DFT results

Q: What does r²SCAN+rVV10 give for amorphous N55Si40H5 at 2.577 g/cm³ (remark: a learned potential made the glass; the glass is under strong stress; this method failed its lab check; its conductivities tend to be low)?
A: The thermal conductivity at 600 K from Allen-Feldman theory is 1.57 W/m·K.

Q: What does r²SCAN+rVV10 give for amorphous Ge44S56 (remark: a learned potential made the glass; this method failed its lab check; its conductivities tend to be low)?
A: The thermal conductivity at 100 K from Allen-Feldman theory is 0.197 W/m·K, the thermal conductivity at 150 K from Allen-Feldman theory is 0.221 W/m·K, the thermal conductivity at 200 K from Allen-Feldman theory is 0.233 W/m·K, the thermal conductivity at 250 K from Allen-Feldman theory is 0.240 W/m·K, the thermal conductivity at 400 K from Allen-Feldman theory is 0.249 W/m·K and the thermal conductivity at 500 K from Allen-Feldman theory is 0.251 W/m·K.

Task: estimate the r²SCAN+rVV10 result for a-Hf0.63Si0.37O2 (remark: a learned potential made the glass; this method failed its lab check; its conductivities tend to be low).
Answer: thermal conductivity at 600 K from Allen-Feldman theory 0.789 W/m·K

Q: What does r²SCAN+rVV10 give for amorphous As34Ga24Se42 (remark: a learned potential made the glass; this method failed its lab check; its conductivities tend to be low)?
A: The thermal conductivity at 100 K from Allen-Feldman theory is 0.170 W/m·K, the thermal conductivity at 150 K from Allen-Feldman theory is 0.185 W/m·K, the thermal conductivity at 200 K from Allen-Feldman theory is 0.191 W/m·K, the thermal conductivity at 250 K from Allen-Feldman theory is 0.194 W/m·K, the thermal conductivity at 400 K from Allen-Feldman theory is 0.198 W/m·K and the thermal conductivity at 500 K from Allen-Feldman theory is 0.199 W/m·K.

Task: estimate the r²SCAN+rVV10 result for a-Ge0.47Te0.27Se0.26 (remark: a learned potential made the glass; this method failed its lab check; its conductivities tend to be low).
Answer: thermal conductivity at 100 K from Allen-Feldman theory 0.157 W/m·K, thermal conductivity at 150 K from Allen-Feldman theory 0.166 W/m·K, thermal conductivity at 200 K from Allen-Feldman theory 0.170 W/m·K, thermal conductivity at 250 K from Allen-Feldman theory 0.171 W/m·K, thermal conductivity at 400 K from Allen-Feldman theory 0.173 W/m·K and thermal conductivity at 500 K from Allen-Feldman theory 0.174 W/m·K

Task: estimate the r²SCAN+rVV10 result for amorphous TiO2-Bi2O3 (molar ratio 83:17) (remark: a learned potential made the glass; this method failed its lab check; its conductivities tend to be low).
Answer: thermal conductivity at 100 K from Allen-Feldman theory 0.393 W/m·K, thermal conductivity at 150 K from Allen-Feldman theory 0.582 W/m·K, thermal conductivity at 200 K from Allen-Feldman theory 0.724 W/m·K, thermal conductivity at 250 K from Allen-Feldman theory 0.825 W/m·K, thermal conductivity at 400 K from Allen-Feldman theory 0.987 W/m·K and thermal conductivity at 500 K from Allen-Feldman theory 1.04 W/m·K

Task: estimate the r²SCAN+rVV10 result for a-Si-H-N (19 at.% H and 16 at.% N, balance Si, density 2.004 g/cm³) (remark: a learned potential made the glass; this method failed its lab check; its conductivities tend to be low).
Answer: thermal conductivity at 100 K from Allen-Feldman theory 0.326 W/m·K, thermal conductivity at 150 K from Allen-Feldman theory 0.432 W/m·K, thermal conductivity at 200 K from Allen-Feldman theory 0.495 W/m·K, thermal conductivity at 250 K from Allen-Feldman theory 0.534 W/m·K, thermal conductivity at 400 K from Allen-Feldman theory 0.589 W/m·K and thermal conductivity at 500 K from Allen-Feldman theory 0.604 W/m·K

Task: estimate the r²SCAN+rVV10 result for a-Hf0.53Zr0.47O2 (remark: a learned potential made the glass; this method failed its lab check; its conductivities tend to be low).
Answer: thermal conductivity at 600 K from Allen-Feldman theory 1.05 W/m·K